Computed values

compound  theory  remark  result
a-ZrSrHfOx (Zr:Sr:Hf = 71:20:9)  r2SCAN with HSE06's shift  a learned potential made the glass  calculated Tauc band gap 5.297 eV; n at 633 nm 2.066
a-Ge–Te–Se (13 at.% Ge, 60 at.% Te and 27 at.% Se)  r2SCAN with HSE06's shift  a learned potential made the glass; this method failed a lab check: Tauc gap, between like materials  calculated Tauc band gap 0.831 eV
a-SiKBPOx (Si:K:B:P = 50:30:10:10)  r2SCAN with HSE06's shift  a learned potential made the glass  calculated Tauc band gap 6.73 eV; n at 633 nm 1.474
a-B-Ba-Y-O-N (cation ratio B:Ba:Y = 66:24:10, N/(N+O) = 0.43)  r2SCAN with HSE06's shift  a learned potential made the glass  calculated Tauc band gap 4.307 eV; n at 633 nm 1.835
amorphous silicon zirconium oxide (Si0.78Zr0.22O2)  r2SCAN with HSE06's shift  a learned potential made the glass  calculated Tauc band gap 5.81 eV; n at 633 nm 1.600
a-Al-Si-Y-O-N (cation ratio Al:Si:Y = 75:16:9, N/(N+O) = 0.39)  r2SCAN with HSE06's shift  a learned potential made the glass  calculated Tauc band gap 4.540 eV; n at 633 nm 1.868
amorphous Bi58Al34Nb8 oxide  r2SCAN with HSE06's shift  a learned potential made the glass  calculated Tauc band gap 3.572 eV; n at 633 nm 2.197
a-HfLaSiOx (Hf:La:Si = 55:37:8)  r2SCAN with HSE06's shift  a learned potential made the glass  calculated Tauc band gap 5.525 eV; n at 633 nm 2.028
amorphous Hf57Al38Ti5 oxide  r2SCAN with HSE06's shift  a learned potential made the glass  calculated Tauc band gap 4.671 eV; n at 633 nm 1.970
amorphous Ta52Al28Ti20 oxide  r2SCAN with HSE06's shift  a learned potential made the glass  calculated Tauc band gap 4.382 eV; n at 633 nm 2.046
a-SiBAlOx (Si:B:Al = 62:31:7)  r2SCAN with HSE06's shift  a learned potential made the glass  calculated Tauc band gap 7.892 eV; n at 633 nm 1.464
a-BZnAlCaOx (B:Zn:Al:Ca = 45:22:17:16)  r2SCAN with HSE06's shift  a learned potential made the glass  calculated Tauc band gap 4.912 eV; n at 633 nm 1.658